intermetallic ScZrPt2Sn2 (space group R3m, no. 160) | r2SCAN | Fermi-level density of states g(E_F) in the presence of SOC: 0.53 per eV per atom
intermetallic AuZn5 (space group P-62m, no. 189) | PET-OMAD-S (machine-learned potential) | minimum optical phonon frequency ω_min at the Γ point (imaginary modes negative): 81.46 1/cm
YAtBr2 (space group C2/m, no. 12) | r2SCAN+rVV10 | zz component of the Y electric-field-gradient tensor in its principal axis system: -1.42 ×10²¹ V/m² | EFG asymmetry parameter η at the Y site: 0.27 | zz component of the At electric-field-gradient tensor in its principal axis system: -35.6 ×10²¹ V/m² | EFG asymmetry parameter η at the At site: 0.19 | zz component of the Br electric-field-gradient tensor in its principal axis system: -9.57 ×10²¹ V/m² | EFG asymmetry parameter η at the Br site: 0.26
Y11ScCo35GaB24 (space group Cm, no. 8) | r2SCAN | mean atomic volume: 10.8 Å3/atom